Zn2Si2PSb3 (space group C2) by DFT-HSE06 => theoretical E$_{g}$ 1.31 eV
C$_{14}$H$_{6}$Mn$_{2}$O$_{6}$ (space group P$\bar{1}$) by rVV10 (remark: doubtful) => electron effective mass 6.24 m₀